{"formula": "Tb(10-10)/InGaP2(001) [zincblende (100)] Schottky contact", "xc": "r2SCAN+rVV10 with HSE06 band edges", "remark": "this method failed a lab check: a barrier's change between two metals on one substrate; 4f levels left out", "electron barrier [eV]": 0.99, "hole barrier [eV]": 0.79}
{"formula": "NbC(100)/SrO(100) Schottky contact", "xc": "r2SCAN+rVV10 with HSE06 band edges", "remark": "this method failed a lab check: a barrier's change between two metals on one substrate", "electron barrier [eV]": 1.64, "hole barrier [eV]": 3.14}
{"formula": "TiSi deposited on Si(111), with Ge segregated at the interface", "xc": "r2SCAN with HSE06 band edges", "remark": "this method failed its lab check", "electron barrier [eV]": 0.45, "hole barrier [eV]": 0.67}
{"formula": "RhO2 deposited on InGaAs2(001)", "xc": "r2SCAN with HSE06 band edges", "remark": "this method failed its lab check", "electron barrier [eV]": 0.49, "hole barrier [eV]": 0.02}
{"formula": "NiSi2(111)/Nb2O5(111) Schottky contact", "xc": "r2SCAN+rVV10 with HSE06 band edges", "remark": "this method failed a lab check: a barrier's change between two metals on one substrate", "electron barrier [eV]": 0.276, "hole barrier [eV]": 3.83}
{"formula": "P-6m2 TaN(10-10) on P21/c ZrO2(11-1), fit 2", "xc": "r2SCAN+rVV10 with HSE06 band edges", "remark": "this method failed a lab check: a barrier's change between two metals on one substrate", "electron barrier [eV]": 2.42, "hole barrier [eV]": 2.79}
{"formula": "CrB deposited on Si(111)", "xc": "r2SCAN with HSE06 band edges", "remark": "this method failed its lab check", "electron barrier [eV]": 0.57, "hole barrier [eV]": 0.55}
{"formula": "Y deposited on BAs(110)", "xc": "r2SCAN with HSE06 band edges", "remark": "this method failed a lab check: a barrier's change between two contacts on one III–V crystal; this method failed a lab check: a barrier's change between two nitrides or other such compounds on Si or Ge", "electron barrier [eV]": 1.52, "hole barrier [eV]": 0.245}
{"formula": "TaIr deposited on c-BN(110)", "xc": "r2SCAN with HSE06 band edges", "remark": "this method failed its lab check", "electron barrier [eV]": 3.20, "hole barrier [eV]": 2.59}
{"formula": "a-La0.5Y0.5O0.91N0.39/GaN insulator-semiconductor interface", "xc": "r2SCAN with hybrid band edges", "remark": "a learned potential made the glass; this method failed a lab check: barrier for electrons", "electron barrier [eV]": 0.518}
{"formula": "Fm-3m Ag(111) on F-43m BeS(110)", "xc": "r2SCAN+rVV10 with HSE06 band edges", "remark": "this method failed a lab check: a barrier's change between two metals on one substrate", "electron barrier [eV]": 1.34, "hole barrier [eV]": 2.74}
{"formula": "P21/c MoO2(10-1) on P42/mnm MgH2(100)", "xc": "r2SCAN+rVV10 with HSE06 band edges", "remark": "this method failed a lab check: a barrier's change between two metals on one substrate", "electron barrier [eV]": 2.54, "hole barrier [eV]": 2.34}
{"formula": "Au(100)/YNiBi(100) Schottky contact", "xc": "r2SCAN+rVV10 with HSE06 band edges", "remark": "this method failed a lab check: a barrier's change between two metals on one substrate", "electron barrier [eV]": 0.217, "hole barrier [eV]": 0.00204}
{"formula": "V6C5(0001)/MnTiO3(0001) Schottky contact", "xc": "r2SCAN+rVV10 with HSE06 band edges", "remark": "this method failed a lab check: a barrier's change between two metals on one substrate", "electron barrier [eV]": 2.32, "hole barrier [eV]": 1.03}
{"formula": "Ti2N on GaAs(001)", "xc": "r2SCAN with HSE06 band edges", "remark": "this method failed its lab check", "electron barrier [eV]": 0.61, "hole barrier [eV]": 0.62}
{"formula": "CoSi2(111)/Na3OCl(100) Schottky contact", "xc": "r2SCAN+rVV10 with HSE06 band edges", "remark": "this method failed a lab check: a barrier's change between two metals on one substrate", "electron barrier [eV]": 0.767, "hole barrier [eV]": 2.89}
{"formula": "ScNi2(110)/CdSnAs2(110) Schottky contact", "xc": "r2SCAN+rVV10 with HSE06 band edges", "remark": "this method failed a lab check: a barrier's change between two metals on one substrate", "electron barrier [eV]": -0.25, "hole barrier [eV]": 0.44}
{"formula": "CuZn(110) on AlN(10−10) (wurtzite structure)", "xc": "r2SCAN+rVV10 with HSE06 band edges", "electron barrier [eV]": 3.06}
{"formula": "Re(10-10)/monolayer ZrSe2 contact", "xc": "r2SCAN+rVV10 with HSE06 band edges", "remark": "the sheet didn't stay whole; this method failed a lab check: a barrier's change between two contacts, against spectra", "electron barrier [eV]": 0.470, "hole barrier [eV]": 0.572}
{"formula": "Pd(111) coating on Y2Si2O7(110) (thortveitite type)", "xc": "r2SCAN+rVV10 with HSE06 band edges", "electron barrier [eV]": 3.15}
{"formula": "MnIr(112)/YAlO3(001) Schottky contact", "xc": "r2SCAN+rVV10 with HSE06 band edges", "remark": "this method failed a lab check: a barrier's change between two metals on one substrate", "electron barrier [eV]": 4.08, "hole barrier [eV]": 3.28}
{"formula": "P-3m1 Ta2C(10-10) on Fm-3m SrS(100), fit 2", "xc": "r2SCAN+rVV10 with HSE06 band edges", "remark": "this method failed a lab check: a barrier's change between two metals on one substrate", "electron barrier [eV]": 0.249, "hole barrier [eV]": 3.17}
{"formula": "amorphous Ca0.6Si0.4O1.4 on 4H-SiC", "xc": "r2SCAN with hybrid band edges", "remark": "a learned potential made the glass; this method failed a lab check: barrier for electrons", "electron barrier [eV]": 0.87}
{"formula": "amorphous Ga0.9Y0.1O1.5 on monolayer WSe2", "xc": "r2SCAN with hybrid band edges", "remark": "a learned potential made the glass; this method failed its lab check", "electron barrier [eV]": -0.143, "hole barrier [eV]": 3.255}